hexagonal La2O3 (P-3m1), Y dopant on a La site (Y_{La}), in the growth that favours it most
functional: r2SCAN with HSE06 band edges
remark: further charges may be stable
ΔEf(q = +2) with the Fermi energy at the VBM: -1.23 eV
ΔEf(q = 0) with the Fermi energy at the VBM: 0.40 eV

Bi2O2(SO4) (C2/c), Ni dopant on a Bi site (Ni_{Bi}), in the growth that favours it most
functional: r2SCAN with HSE06 band edges
remark: further charges may be stable
ΔEf(q = 0) with the Fermi energy at the VBM: 1.97 eV
ΔEf(q = -1) with the Fermi energy at the VBM: 3.18 eV
ΔEf(q = -2) with the Fermi energy at the VBM: 6.50 eV

CdAsP (I212121), Ge on P's site, in the growth that favours it most
functional: r2SCAN with HSE06 band edges
ΔEf(q = +2) with the Fermi energy at the VBM: 1.42 eV
ΔEf(q = +1) with the Fermi energy at the VBM: 1.08 eV
ΔEf(q = 0) with the Fermi energy at the VBM: 1.45 eV
ΔEf(q = -1) with the Fermi energy at the VBM: 1.62 eV

Bi3SbO7 (P-1), Cl dopant on an O site (Cl_{O}), site 2i at 0.47 0.38 0.18, in the growth that favours it most
functional: r2SCAN with HSE06 band edges
ΔEf(q = +1) with the Fermi energy at the VBM: 0.08 eV
ΔEf(q = -1) with the Fermi energy at the VBM: 5.21 eV

MgCd4S5 (I-4), Ce dopant on a Cd site (Ce_{Cd}), in the growth that favours it most
functional: r2SCAN+rVV10 with HSE06 band edges
remark: further charges may be stable
ΔEf(q = +2) with the Fermi energy at the VBM: -0.59 eV
ΔEf(q = +1) with the Fermi energy at the VBM: -0.48 eV

Nb2SiTe4 (P21/c), Se dopant on a Te site (Se_{Te}), site 4e at 0.12 0.73 0.88, in the growth that favours it most
functional: r2SCAN+rVV10 with HSE06 band edges
ΔEf(q = +2) with the Fermi energy at the VBM: 0.69 eV
ΔEf(q = 0) with the Fermi energy at the VBM: 0.07 eV

SiO2 (Cc), Al dopant on a Si site (Al_{Si}), site 4a at 0 0.13 0, in the growth that favours it most
functional: r2SCAN with HSE06 band edges
remark: further charges may be stable
ΔEf(q = 0) with the Fermi energy at the VBM: 1.60 eV
ΔEf(q = -1) with the Fermi energy at the VBM: 4.38 eV

Mg4Nb2O9 (P-3c1), Li on Mg's site, site 4d at 1/3 2/3 0.02, in the growth that favours it most
functional: r2SCAN with HSE06 band edges
remark: further charges may be stable
ΔEf(q = 0) with the Fermi energy at the VBM: 1.82 eV
ΔEf(q = -1) with the Fermi energy at the VBM: 2.97 eV

orthorhombic MgGeN2, Li dopant on a Mg site (Li_{Mg}), in the growth that favours it most
functional: r2SCAN with HSE06 band edges
remark: further charges may be stable
ΔEf(q = 0) with the Fermi energy at the VBM: 2.53 eV
ΔEf(q = -1) with the Fermi energy at the VBM: 3.56 eV

Mg2SnGeN4 (Pmn21), Li dopant on a Mg site (Li_{Mg}), in equilibrium with the phases into which the crystal would decompose
functional: r2SCAN with HSE06 band edges
remark: further charges may be stable
ΔEf(q = +1) with the Fermi energy at the VBM: 2.55 eV
ΔEf(q = 0) with the Fermi energy at the VBM: 2.18 eV
ΔEf(q = -1) with the Fermi energy at the VBM: 3.22 eV

wurtzite AlSb, Be dopant on an Al site (Be_{Al}), in the growth that favours it most
functional: r2SCAN+rVV10 with HSE06 band edges
ΔEf(q = 0) with the Fermi energy at the VBM: 0.73 eV
ΔEf(q = -1) with the Fermi energy at the VBM: 0.79 eV

BaSrMgSi2O7 (P21), P dopant on a Si site (P_{Si}), site 2a at 0.44 0.47 0.6, in the growth that favours it most
functional: r2SCAN with HSE06 band edges
ΔEf(q = +1) with the Fermi energy at the VBM: -3.22 eV
ΔEf(q = -1) with the Fermi energy at the VBM: 7.48 eV

Y2ScN3 (P-3m1), interstitial H, in the growth that favours it most
functional: r2SCAN with HSE06 band edges
ΔEf(q = +1) with the Fermi energy at the VBM: -0.09 eV
ΔEf(q = 0) with the Fermi energy at the VBM: 0.90 eV

Zn8Se7S (F-43m), N dopant on a Se site (N_{Se}), site 4a at 0 0 0, in the growth that favours it most
functional: r2SCAN with HSE06 band edges
ΔEf(q = +1) with the Fermi energy at the VBM: 3.32 eV
ΔEf(q = 0) with the Fermi energy at the VBM: 2.71 eV
ΔEf(q = -1) with the Fermi energy at the VBM: 2.83 eV

β-Si3N4 (P63/m), P interstitial (P_{i}), in the growth that favours it most
functional: r2SCAN with HSE06 band edges
ΔEf(q = +1) with the Fermi energy at the VBM: 3.80 eV
ΔEf(q = 0) with the Fermi energy at the VBM: 5.98 eV
ΔEf(q = -1) with the Fermi energy at the VBM: 9.19 eV
ΔEf(q = -2) with the Fermi energy at the VBM: 13.55 eV
ΔEf(q = -3) with the Fermi energy at the VBM: 17.91 eV

In2Se3 (Cc), interstitial In (In_{i}), in the growth that favours it most
functional: r2SCAN+rVV10 with HSE06 band edges
ΔEf(q = +3) with the Fermi energy at the VBM: -1.41 eV
ΔEf(q = +1) with the Fermi energy at the VBM: 0.67 eV
ΔEf(q = 0) with the Fermi energy at the VBM: 2.13 eV